Simulation summary

r2SCAN run on AgMgPt2O6 (Cmmm), at 300 K finished: κ_L,a = 16 W m-1 K-1, κ_L along b = 9.8 W m-1 K-1, κ_lat (c axis) = 28 W m-1 K-1
MS2 run on FeB4 (Pnnm), +1% uniaxial strain along [010] finished: density of states within about 0.2 eV of the Fermi energy = 0.302 states/eV per atom
HSE06 run on titanium tin oxide Ti3Sn7O20 (Cmmm, orthorhombic), (010) facet, terminated by 5 O over Ti3Sn7O10, from the bulk band edges finished: CBM depth below vacuum = 4.95 eV
r2SCAN and r2SCAN+rVV10 run on strontium magnesium antimonide Sr2MgSb2 (Cmc21, orthorhombic) finished: frequency of the highest polar LO mode = 272 cm⁻¹
r2SCAN run on zirconium nickel arsenide Zr2NiAs (P21/m, monoclinic) finished: compression modulus = 151 GPa
r2SCAN+rVV10 run on trigonal BaMg2Bi2(0001) covered by cubic SrS(100) finished: work per unit area to separate the interface into two free surfaces = 0.777 J m-2, shortest distance across the interface = 2.58 Å, interface dipole (ID) = -1.29 eV
PBEsol run on Np2Te5 (P42/nmc), +0.5% uniaxial strain along [110] finished: theoretical energy gap = 0.00 eV
r2SCAN run on YW2Fe10 intermetallic (Immm, orthorhombic) finished: density of states at the Fermi level = 0.51 per eV per atom
r2SCAN+rVV10 run on rhombohedral LaAlO3(01-12) covered by cubic KNiF3(100) finished: shortest distance across the interface = 1.90 Å
r2SCAN run on cerium terbium yttrium nitride CeTb2YN4 (P2/m, monoclinic) finished: local magnetic moment on Ce excluding the Tb 4f moments = 0.46 μ_B
r2SCAN+rVV10 shifted to the HSE06 gap run on strontium scandium phosphide Sr3ScP3 (Pnma, orthorhombic) finished: long-wavelength index of refraction = 2.69, optical dielectric constant = 7.26, refractive index n (λ = 589 nm) = 3.34, birefringence Δn at long wavelengths = 0.076, birefringence (λ = 589 nm) = 0.211, direct-transition absorption onset at α = 1 × 10⁴ cm⁻¹ = 2.11 eV
r2SCAN run on lithium rhenium nitride Li5ReN4 (Pmmn, orthorhombic) finished: mean Li Bader volume = 3.2 Å³, mean Re Bader volume = 13.1 Å³, mean N Bader volume = 19.6 Å³
HSE06 run on Li13P4N10Br3 (Fm-3m) finished: optical dielectric constant = 3.54, optical refractive index = 1.88, linear birefringence = 0.000, below-bandgap Fresnel reflectance = 0.094, clamped-ion polarisability = 37.5 Å³ per formula unit
r2SCAN run on Li3AuHg2In3 intermetallic (P-62m, hexagonal) finished: 5d-projected electron count per Au site in the occupied bands = 9.6, occupied Au 5d band center relative to the Fermi level = -5.06 eV, 5d-projected electron count per Hg site in the occupied bands = 9.9, occupied Hg 5d band center relative to the Fermi level = -7.80 eV, 5s-projected electron count per In site in the occupied bands = 1.4, occupied In 5s band center relative to the Fermi level = -5.49 eV
r2SCAN run on Co2Fe0.75Zr0.25Al (Fm-3m), random alloy finished: formation energy from the elements = -0.38 eV/atom
PBEsol run on ordered In0.75Al0.25As (Pm, monoclinic), neutral V_Al defect (site 1 of 2), simulation box of 32 atoms finished: mean radial displacement of the defect's first coordination shell (positive outward) = -0.186 Å, maximum change in position of a host atom = 0.433 Å
r2SCAN run on zirconium gallium carbide Zr5Ga2C3 (R-3m, rhombohedral) finished: calculated density = 6.46 g cm⁻³, decomposition energy ΔE_d (compound minus competing phases) = 16 meV atom⁻¹, E_coh per atom = 6.58 eV/atom, total density of states (TDOS) at E_F = 0.26 per eV per atom
r2SCAN run on barium iron selenide BaFe2Se3 (Pmc21, orthorhombic) finished: magnetic moment = 0.00 μB/atom
r2SCAN+rVV10 shifted to the HSE06 gap run on rubidium cobalt chromium selenide Rb2CoCrSe4 (Fddd, orthorhombic) finished: long-wavelength index of refraction = 2.65, optical dielectric constant = 7.03, refractive index n (λ = 589 nm) = 2.60, birefringence Δn at long wavelengths = 0.807, birefringence (λ = 589 nm) = 0.683, direct-transition absorption onset at α = 1 × 10⁴ cm⁻¹ = 1.28 eV
r2SCAN+D3(BJ) run on C10H6Cl2N2S2 (P-1, triclinic), 1 GPa finished: longest center-to-vertex distance in the N coordination polyhedron = 1.374 Å
r2SCAN run on titanium nickel rhodium germanide TiNiRhGe (I-4m2, tetragonal) finished: interband part of Im ε(ω) at a photon energy of 0.5 eV = 30, interband part of Im ε(ω) at a photon energy of 0.75 eV = 30, interband part of Im ε(ω) at a photon energy of 1 eV = 29, interband part of Im ε(ω) at a photon energy of 1.25 eV = 33, interband part of Im ε(ω) at a photon energy of 1.5 eV = 32, interband part of Im ε(ω) at a photon energy of 2 eV = 25
r2SCAN run on ordered Hf0.5Zr0.5O2 (Pc, monoclinic), nearest-neighbor Ga_Hf–Mg_Hf pair, alloy with ordered site occupancy (remark: the host may rearrange around Ga_Hf–Mg_Hf(-1)) finished: metastable (1-/2-) defect level above the top of the valence band = 0.80 eV
r2SCAN run on Hf5NbRu6 intermetallic (Immm, orthorhombic) finished: interband part of Im ε(ω) at a photon energy of 3 eV = 21, interband part of Im ε(ω) at a photon energy of 5 eV = 15
LDA run on ordered SnS0.5Se1.5 (P-1, triclinic) (remark: doubtful) finished: hole effective mass (harmonic mean over directions) = 1.110 m_0